Calculated properties

With DFT-r2SCAN, we obtain for In3Mg4 (#176) an optical dielectric constant (real part, 633 nm) of -37 and an imaginary part of the dielectric constant at a wavelength of 633 nm of 15.

Calculations on a missing tantalum atom in Ag2O11Ta4 (#167) (6b position, fractional coordinates 0, 0, 0) with r2SCAN with HSE06 band edges yield a number of unpaired electrons (q = +3) of 0.00, a number of unpaired electrons (q = +2) of 1, a number of unpaired electrons (q = -1) of 4, a number of unpaired electrons (q = -2) of 3, a number of unpaired electrons (q = -4) of 1 and a number of unpaired electrons (q = -5) of 0.00.

With DFT-r2SCAN, we obtain for ordered Cs0.5Rb0.5ZnSb (#164) a calculated Eg of 0.9 eV.

Calculations on C32H28Cu2N4O12 (P-1) with r2SCAN+rVV10 yield a calculated minimum direct energy gap of 1.99 eV.

With DFT-r2SCAN, we obtain for AcIn2Mg6 (#123) an optical dielectric constant (real part, 633 nm) of -19 and an imaginary part of the dielectric constant at a wavelength of 633 nm of 25.

With r2SCAN+rVV10, we obtain for bismuth monosulfide (#62) a minimum bismuth–sulfur bond distance d_min of 2.63 Å.

Calculations on manganese(II) hexacyanoruthenate(II) (#162) with DFT-r2SCAN yield a K/G of 2.39, a compressional wave velocity of 6.14 km s⁻¹, a sound velocity vT (shear mode) of 3.18 km s⁻¹, an average sound speed v_avg of 3.56 km s⁻¹, a characteristic Debye temperature Θ of 439 K and a κph,min of 1.2 W/mK.

With DFT (LDA), we obtain for CuSeTeTi6 (#174) (remark: doubtful: it includes the strain energy of another functional's geometry) an enthalpy of formation of -0.5 eV/atom.

Calculations on Bi4CaIn2Sr2 (#12) with r2SCAN+rVV10 yield an interband ε2 at 0.5 eV of 7.3, an interband ε2 at 0.75 eV of 9.5, an interband ε2 at 1 eV of 11, an interband ε2 at 1.25 eV of 10, an interband ε2 at 1.5 eV of 11 and an interband ε2 at 2 eV of 14.

With DFT-r2SCAN, we obtain for the (221) surface of MgZr2Cu2 (P4/mbm) a surface energy of 1.8 J/m².

With r2SCAN with HSE06 band edges, we obtain for a selenium antisite on the aluminum site in chalcopyrite copper aluminium diselenide a number of unpaired electrons (q = +1) of 0.00, a number of unpaired electrons (q = 0) of 1, a number of unpaired electrons (q = -1) of 0.00, a number of unpaired electrons (q = -2) of 1 and a number of unpaired electrons (q = -3) of 0.00.

Calculations on CaHNaO4Si (#4) with DFT-r2SCAN yield a K/G of 1.82, a compressional wave velocity of 7.38 km s⁻¹, a sound velocity vT (shear mode) of 4.15 km s⁻¹, an average sound speed v_avg of 4.62 km s⁻¹, a characteristic Debye temperature Θ of 608 K and a κph,min of 1.7 W/mK.